Calculated properties

rhombohedral Sr4Ga2Al [R-3m] / HSE06 / calculated energy band gap: 0.00 eV
Sn2Te3 [Pnma] / r2SCAN+rVV10 / hole eff. mass (b direction): 0.18 m_0 / mh* (∥ c): 0.25 m_0 / hole effective mass along the a axis: 0.58 m_0
grossite (calcium dialuminate), O interstitial, in the growth that favours it most / r2SCAN with HSE06 band edges (remark: further charges may be stable) / formation energy in the 0 charge state with the Fermi level at the valence band maximum: 2.42 eV / formation energy in the -1 charge state with the Fermi level at the valence band maximum: 4.92 eV / formation energy in the -2 charge state with the Fermi level at the valence band maximum: 7.83 eV
Ag2AlAsS4 [P1] / r2SCAN / ε(0): 11.0